Computed values

formula, space group, functional, result
MgSnO2, "P4/nmm, tetragonal", PBE+D3(BJ), unit cell volume (Z = 2) 116.1 Å³
Au2In3Sn, R3m, r2SCAN, unit cell volume (hexagonal axes) 434.2 Å³; number of formula units Z 3; volume per atom 24.12 Å³
inverse spinel nickel ferrite, "Imma, orthorhombic", optB86b-vdW, unit cell volume 283.1 Å³; number of formula units Z 4
TaWMo2Se8, "Imm2, orthorhombic", r2SCAN+D3(BJ), unit cell volume (24 atoms) 500.6 Å³
BiMg3O5, "Pnnm, orthorhombic", r2SCAN+rVV10, unit cell volume (72 atoms) 836.6 Å³; volume per atom 11.62 Å³
Ni2GeTe, "R3m, rhombohedral", r2SCAN, "unit cell volume (hexagonal axes, Z = 24) 1639 Å³"
Pd2FeCo, "Imm2, orthorhombic", LDA, unit cell volume 101.2 Å³; number of formula units Z 2
HgF2, Fm-3m, PBE+D3(BJ), unit cell volume (12 atoms) 176.8 Å³
Ti2CSi MAX phase, -, PET-OMat-S (machine-learned potential), unit cell volume (8 atoms) 103.8 Å³
tin disulfide, "I-42d, tetragonal", PBEsol+D3, unit cell volume (Z = 4) 306.2 Å³
Pb3WO6, C2, r2SCAN, unit cell volume 323.4 Å³; number of atoms in the cell 20; volume per atom 16.17 Å³
Rb2NaAuO, P4/mmm, SOGGA11, unit cell volume 198.7 Å³; number of formula units Z 1; volume per atom 39.75 Å³